Simulation summary

GaCd2AgTe4 in I-42m was studied in r2SCAN+rVV10, where its Ga–Te nearest-neighbor distance equals 2.63 Å, its Ag–Te nearest-neighbor distance equals 2.79 Å and its Cd–Te nearest-neighbor distance equals 2.81 Å.
Within r2SCAN+rVV10, RhRb4TeCl12 in P4/mmm is found to have a Rh–Cl nearest-neighbor distance of 2.33 Å, a Te–Cl nearest-neighbor distance of 2.51 Å and a Rb–Cl nearest-neighbor distance of 3.46 Å.
Within r2SCAN+rVV10, UTl2KBr8 in P2/m is found to have a U–Br nearest-neighbor distance of 2.68 Å, a Tl–Br nearest-neighbor distance of 3.02 Å and a K–Br nearest-neighbor distance of 3.17 Å.
Within r²SCAN, MgCaSi2P4 in I-4 is found to have a Si–P nearest-neighbor distance of 2.22 Å, a Mg–P nearest-neighbor distance of 2.65 Å and a Ca–P nearest-neighbor distance of 2.82 Å.
Ga5Co2Sr in Immm was studied in r²SCAN, where its Co–Ga nearest-neighbor distance equals 2.25 Å and its Sr–Ga nearest-neighbor distance equals 3.36 Å.
RuCoTe4 in P21/c was studied in r²SCAN, where its Co–Te nearest-neighbor distance equals 2.64 Å and its Ru–Te nearest-neighbor distance equals 2.66 Å.
Within r²SCAN, Fe5Cr2 in I4/mmm is found to have a shortest Fe–Fe distance of 2.46 Å and a shortest Cr–Cr distance of 2.52 Å.
CaYV2O6 in P21 was studied in r2SCAN+U, where its V–O nearest-neighbor distance equals 1.82 Å, its Y–O nearest-neighbor distance equals 2.25 Å and its Ca–O nearest-neighbor distance equals 2.28 Å.
Rb2HgSe2 in Ibam was studied in r2SCAN+rVV10, where its Hg–Se nearest-neighbor distance equals 2.71 Å and its Rb–Se nearest-neighbor distance equals 3.45 Å.
calcium metavanadate (CaV2O6) in C222 was studied in r²SCAN, where its V–O nearest-neighbor distance equals 1.63 Å and its Ca–O nearest-neighbor distance equals 2.37 Å.
Within r2SCAN+rVV10, TlNa2SbSe4 in I-4m2 is found to have a Sb–Se nearest-neighbor distance of 2.82 Å, a Tl–Se nearest-neighbor distance of 2.85 Å and a Na–Se nearest-neighbor distance of 2.89 Å.
Within r²SCAN, NbScSb in I4/mmm is found to have a shortest Nb–Nb distance of 2.89 Å and a Sc–Sb nearest-neighbor distance of 2.92 Å.
Within r²SCAN, Rh4Ag3CaO12 in Im-3 is found to have a Rh–O nearest-neighbor distance of 2.01 Å, an Ag–O nearest-neighbor distance of 2.03 Å and a Ca–O nearest-neighbor distance of 2.60 Å.
Within r²SCAN, Cu3Fr4F10 in C2/m is found to have a Cu–F nearest-neighbor distance of 1.86 Å and a Fr–F nearest-neighbor distance of 3.08 Å.
CsYP4O12 in P21/c was studied in r²SCAN, where its P–O nearest-neighbor distance equals 1.48 Å, its Y–O nearest-neighbor distance equals 2.30 Å and its Cs–O nearest-neighbor distance equals 3.08 Å.
NiPd5Al6 in Immm was studied in r²SCAN, where its Ni–Al nearest-neighbor distance equals 2.55 Å and its Pd–Al nearest-neighbor distance equals 2.59 Å.